DFT results

We ran HSE06 on Li₃TcH₇ (P1, triclinic) and found that its theoretical band gap Eg is 1.9 eV.
We ran LDA on C₆FI₂N₃O₆ (C2, monoclinic) and found that its theoretical band gap Eg is 1.8 eV.
When WTeI (F4̄3m, cubic) is calculated with r2SCAN+rVV10, the theoretical band gap Eg is 1.1 eV.
When half-Heusler TiCoAs is calculated with HSE06, the theoretical band gap Eg is 1.8 eV.
We ran HSE06 on TlCuAlF₆ (C2, monoclinic) and found that its theoretical band gap Eg is 4.0 eV.
We ran r2SCAN on Cd₄ZnS₅ (R3m, rhombohedral) and found that its theoretical band gap Eg is 1.6 eV.
When RbTlGa₂I₄ (P2/m, monoclinic) is calculated with HSE06, the theoretical band gap Eg is 2.5 eV.
When Ti₆Sn₂O (0001) (P3̄m1, trigonal) (4.7 Å slab) is calculated with PBEsol+DMFT, the theoretical band gap Eg is 0.0 eV.